Computed values

Calculations on phosphorus trioxide (space group Pccn) with PBEsol yield a calculated band gap of 2.2 eV.